Simulation summary

With r2SCAN+rVV10, we obtain for monoclinic SnNiY2Se6 (space group P21/c) a net moment per formula unit of 0.00 μB.
With r²SCAN, we obtain for cubic GaNiCoZr (space group F-43m) a net moment per formula unit of 2.0 μB.
With r²SCAN, we obtain for trigonal Ti3O (space group P-31c) a net moment per formula unit of 0.00 μB.
Calculations on full-Heusler SnNi2Sc with r²SCAN yield a net moment per formula unit of 0.00 μB.
With r²SCAN, we obtain for cubic AlTb3 (space group Pm-3m) (remark: 4f moments left out; the magnetic order is undecided) a net moment per formula unit of 0.7 μB.
With HSE06, we obtain for orthorhombic CdBiCsTe3 (space group Cmcm) a net moment per formula unit of 0.00 μB.
With revTPSS, we obtain for tetragonal AlGa4CuW2 (space group P-4m2) a net moment per formula unit of 0.00 μB.
Calculations on HfMnB4 (space group P6/mmm) with r²SCAN yield a net moment per formula unit of 0.00 μB.